Nb10Ga6C [P-31m] was studied in DFT-r2SCAN, where its Nb 4d partial density of states at the Fermi level per eV per Nb atom equals 0.87, its Ga 4s partial density of states at the Fermi level per eV per Ga atom equals 0.021, its Ga 4p partial density of states at the Fermi level per eV per Ga atom equals 0.19 and its C 2p partial density of states at the Fermi level per eV per C atom equals 0.053.
Sr3Nb2MoO9 [P-3m1] was studied in r²SCAN+U, where its Sr 4d partial density of states at the Fermi level per eV per Sr atom equals 0.030, its Nb 4d partial density of states at the Fermi level per eV per Nb atom equals 0.77, its Mo 4d partial density of states at the Fermi level per eV per Mo atom equals 0.16 and its O 2p partial density of states at the Fermi level per eV per O atom equals 0.035.